{"compound": "niobium tetrabromide", "space_group": "C2/m", "method": "r2SCAN", "formation energy [eV per atom]": -1.07}
{"compound": "WTa3B3", "space_group": "Cmcm", "method": "PBE", "formation energy [eV per atom]": -0.59}
{"compound": "Cs4MoO6", "space_group": "C2", "method": "r2SCAN", "formation energy [eV per atom]": -1.83}
{"compound": "GaRbO2", "space_group": "I-42d", "method": "r2SCAN", "formation energy [eV per atom]": -2.00}
{"compound": "Cs3KBr4", "space_group": "Pm-3m", "method": "PBEsol", "formation energy [eV per atom]": -1.87}
{"compound": "Tl2Ru", "space_group": "Fddd", "method": "PBEsol", "formation energy [eV per atom]": 0.53}
{"compound": "CdRb2GeSe4", "space_group": "I-42m", "method": "r2SCAN+rVV10", "formation energy [eV per atom]": -0.96}
{"compound": "Mn2NaO4", "space_group": "Imma", "method": "r2SCAN+U", "formation energy [eV per atom]": -1.95}
{"compound": "Cd4BeSe2Te3", "space_group": "Imm2", "method": "PET-OMAD-S (machine-learned potential)", "formation energy [eV per atom]": -0.42}
{"compound": "NbTaN2", "space_group": "P-6m2", "system": "1/1 SL", "method": "revPBE", "remark": "doubtful: it includes the strain energy of another functional's geometry", "formation energy [eV per atom]": -1.21}
{"compound": "quicklime", "space_group": "P63/mmc", "method": "r2SCAN", "formation energy [eV per atom]": -3.19, "observed": "CaO (NaCl type, Fm-3m): formation enthalpy -635.5 kJ/mol"}
{"compound": "YScGaN3", "space_group": "P3m1", "method": "PBEsol", "formation energy [eV per atom]": -1.30}
{"compound": "CrSrF4", "space_group": "I4/mcm", "method": "PBE", "formation energy [eV per atom]": -3.10}
{"compound": "defect chalcopyrite zinc thiogallate", "space_group": "I-4", "method": "HSEsol", "formation energy [eV per atom]": -0.88}
{"compound": "MoTaSr2O6", "space_group": "C2/m", "method": "r2SCAN", "formation energy [eV per atom]": -2.98}
{"compound": "silicon dioxide", "space_group": "Immm", "method": "PBE", "formation energy [eV per atom]": -2.68, "observed": "SiO2 (alpha, P3121): formation enthalpy -910.94 kJ/mol, or -3.1471 eV/atom (298 K)"}
{"compound": "Cs2CN4", "space_group": "Pnma", "method": "r2SCAN", "formation energy [eV per atom]": -0.26}
{"compound": "ZnThN2", "space_group": "P4/nmm", "method": "r2SCAN", "formation energy [eV per atom]": -0.89}
{"compound": "Ni2Te", "space_group": "P4/nmm", "method": "r2SCAN+rVV10", "formation energy [eV per atom]": -0.04}
{"compound": "cesium hexafluoroplatinate(IV)", "space_group": "P-3m1", "method": "r2SCAN", "formation energy [eV per atom]": -2.40}
{"compound": "BeLiN", "space_group": "P63/mmc", "method": "r2SCAN+rVV10", "formation energy [eV per atom]": -0.99}
{"compound": "Lu4La2Sr2O11", "space_group": "P1", "method": "r2SCAN+rVV10", "formation energy [eV per atom]": -3.60}
{"compound": "Fe2MnSiN4", "space_group": "Pmn21", "method": "r2SCAN", "formation energy [eV per atom]": -0.56}
{"compound": "Sc3ZrN4", "space_group": "Pm-3m", "method": "PET-OMAD-S (machine-learned potential)", "formation energy [eV per atom]": -2.11}